Computed values

Within MACE-MPA-0 (machine-learned potential), Ba2HfSe4 (I4/mmm, #139) is found to have a unit cell volume of 442.3 Å³ and a number of atoms in the cell of 14.
Within r²SCAN, ordered Rb0.6Na0.4YO2 (P-1, #2) is found to have a unit cell volume of 322.4 Å³ and a number of atoms in the cell of 20.
Within PET-OMat-S+D3(BJ) (machine-learned potential), CsGaGeSeS3 (P1) is found to have a unit cell volume of 205.2 Å³, a number of atoms in the cell of 7 and a volume per atom of 29.31 Å³.
Sr2Be2SbAs3 (Cm) was studied in r²SCAN, where its unit cell volume equals 712.3 Å³ and its number of formula units Z equals 4.